Simulation summary

compound; space group; case; theory; azimuthally averaged tensile surface stress [N/m]
cubic RhMnSb; F-43m; (1 0 0) face, half a layer of Rh termination above MnSb; r2SCAN meta-GGA; 1.0
monoclinic Hf6C5N; C2/m; (1 0 -1) face, Hf6C5N termination above Hf6C5N; r2SCAN meta-GGA; 3.2
trigonal antimony(III) iodide; -; (10-14) face, half a layer of I termination above SbI2; r2SCAN+rVV10; 0.0
orthorhombic Al5Co6Mn; Cmmm; (0 2 1) face, half a layer of Al termination above Co, Al, Co, Al, Co and Mn; r2SCAN meta-GGA; 1.3
orthorhombic Ru2LaB2; Fddd; (1 1 1) face, La termination above B; r2SCAN meta-GGA; 1.8
tetragonal Ni3Ge; I4/mmm; (1 0 1) face, half a layer of Ge termination above Ni; r2SCAN meta-GGA; 2.1
antiperovskite AlY3C; -; (2 1 0) face, half a layer of YAl termination above Y2C; r2SCAN meta-GGA; 0.9
Sr5Bi3; P63/mcm; (0001) surface, ending in half a plane of Sr over Sr3Bi3; r2SCAN+rVV10; 0.0